DFT results

SnMn2O4 in Pbam, No. 55; r2SCAN+U; E above hull: 8 meV/atom; ρ_calc: 6.02 g/cm^3; ΔEf with SOC: -1.978 eV/atom